formula, symmetry, method, result
CdGa4Sb4Se, R3m, PET-MAD-S 1.6 (machine-learned potential), unit cell volume (hexagonal axes) 867.7 Å³; number of formula units Z 3
Pd2AlGa, No. 123, r2SCAN+rVV10, unit-cell volume 56.87 Å³; number of formula units Z 1